Computed values

Formula; Symmetry; Case; Theory; Result
HfMnNi6; P4/mmm; -; r2SCAN; "saturation magnetization 0.71 T; degree of spin polarisation at the Fermi energy -51 %"
Ta₃Zn₂N (100) surface; P4₁32, No. 213; outermost layer a half layer of TaN, subsurface Zn; r2SCAN; "surface energy averaged over both terminations 2.84 J m⁻²; directionally averaged mean tensile surface stress f 2.3 N/m"